Simulation summary

Compound	Symmetry	Method	Result
ScNi2Si2	I4/mmm	r²SCAN	cell volume 137.2 Å³; number of formula units Z 2
LaOS	Cmce	PBE	cell volume (Z = 8) 472.6 Å³